Compound & Space group & Case & Functional & Average volume per atom [Å³ per atom] \\
\hline
GaAlN2 & R3m & -0.8% biaxial strain in the (0001) plane & rev-vdW-DF2 & 10.9 \\